Formula; Space group; Case; Functional; Result
MoGaN2; P3m1; -; PBEsol+DMFT; electronic specific-heat coefficient γ 6.684 mJ/(mol K²)
Ti6Cd2C; Fm-3m; -; PBEsol+DMFT; electronic specific-heat coefficient γ 53.172 mJ/(mol K²)
Th7Ir3; P63mc; -; r2SCAN; "energy above the ground-state hull 0.0 meV atom⁻¹; crystal binding energy relative to isolated atoms 7.00 eV per atom; electronic density of states at the Fermi level N(E_F) 1.06 per eV per atom; γ_bare 24.9 mJ/(mol K²); crystallographic density D_x 13.18 g/cm³; energy of formation including the spin-orbit interaction -0.715 eV per atom"
MgScCrS4; Imma; -; r2SCAN; "S_vib at 50 K 9.8 J/(mol K); S_vib at 100 K 42.0 J/(mol K); S_vib at 200 K 115.5 J/(mol K); S_vib at 298 K 173.6 J/(mol K); S_vib at 600 K 287.7 J/(mol K); S_vib at 1000 K 375.2 J/(mol K)"
Ba3NbP3O; Pnma; -; r2SCAN+rVV10; "S_vib at 50 K 39.2 J/(mol K); S_vib at 100 K 104.0 J/(mol K); S_vib at 200 K 204.0 J/(mol K); S_vib at 298 K 273.6 J/(mol K); S_vib at 600 K 405.6 J/(mol K); S_vib at 1000 K 505.6 J/(mol K)"
Cu2NpI6; C2/m; -; r2SCAN+U+rVV10; "electronic density of states at the Fermi level N(E_F) 0.47 per eV per atom; γ_bare 9.99 mJ/(mol K²); crystallographic density D_x 5.55 g/cm³; energy of formation including the spin-orbit interaction -0.722 eV per atom"
YNiAuIn; F-43m; -; r2SCAN; "energy above the ground-state hull 156 meV atom⁻¹; crystal binding energy relative to isolated atoms 4.15 eV per atom; electronic density of states at the Fermi level N(E_F) 0.57 per eV per atom; γ_bare 5.40 mJ/(mol K²); crystallographic density D_x 10.01 g/cm³; energy of formation including the spin-orbit interaction -0.514 eV per atom"
Cu2NiIrO6; R3; -; r2SCAN+U; "energy above the ground-state hull 73 meV atom⁻¹; electronic density of states at the Fermi level N(E_F) 0.17 per eV per atom; γ_bare 4.1 mJ/(mol K²); crystallographic density D_x 7.90 g/cm³; energy of formation including the spin-orbit interaction -0.884 eV per atom"
TaNiGa; F-43m; -; r2SCAN, quasi-harmonic to first order, at constant pressure, with the electrons' part, if any; heat capacity at constant pressure at 300 K (r2SCAN) 69.6 J/(mol K)
Co2Ag3Al3; P4/mmm; at a pressure of 2.5 GPa; PBEsol+DMFT; electronic specific-heat coefficient γ 18.736 mJ/(mol K²)
Mg8Ir2Au; C2/m; -; r2SCAN; "energy above the ground-state hull 34 meV atom⁻¹; crystal binding energy relative to isolated atoms 3.21 eV per atom; electronic density of states at the Fermi level N(E_F) 0.34 per eV per atom; γ_bare 8.8 mJ/(mol K²); crystallographic density D_x 6.48 g/cm³; energy of formation including the spin-orbit interaction -0.353 eV per atom"
La4CuN; Pmmn; -; r2SCAN; "energy above the ground-state hull 83 meV atom⁻¹; crystal binding energy relative to isolated atoms 4.57 eV per atom; electronic density of states at the Fermi level N(E_F) 0.88 per eV per atom; γ_bare 12.42 mJ/(mol K²); crystallographic density D_x 5.90 g/cm³"
PdInTaO6; P42nm; -; r2SCAN; "constant-volume heat capacity at 50 K 22.5 J/(mol K); constant-volume heat capacity at 100 K 66.6 J/(mol K); constant-volume heat capacity at 200 K 131.4 J/(mol K); constant-volume heat capacity at 298 K 167.4 J/(mol K); constant-volume heat capacity at 600 K 207.0 J/(mol K); constant-volume heat capacity at 1000 K 217.8 J/(mol K)"
La6P3TeS2; C2/m; -; r2SCAN+rVV10; "energy above the ground-state hull 29 meV atom⁻¹; crystal binding energy relative to isolated atoms 5.80 eV per atom; electronic density of states at the Fermi level N(E_F) 0.39 per eV per atom; γ_bare 10.9 mJ/(mol K²); crystallographic density D_x 5.55 g/cm³; energy of formation including the spin-orbit interaction -2.075 eV per atom"
Zr2Se; Pnnm; -; r2SCAN; "energy above the ground-state hull 0.0 meV atom⁻¹; crystal binding energy relative to isolated atoms 5.69 eV per atom; electronic density of states at the Fermi level N(E_F) 0.60 per eV per atom; γ_bare 4.26 mJ/(mol K²); crystallographic density D_x 7.14 g/cm³"
Ba3AgPdO6; R-3c; -; r2SCAN; "energy above the ground-state hull 13 meV atom⁻¹; crystal binding energy relative to isolated atoms 4.60 eV per atom; electronic density of states at the Fermi level N(E_F) 0.38 per eV per atom; γ_bare 9.7 mJ/(mol K²); crystallographic density D_x 6.81 g/cm³"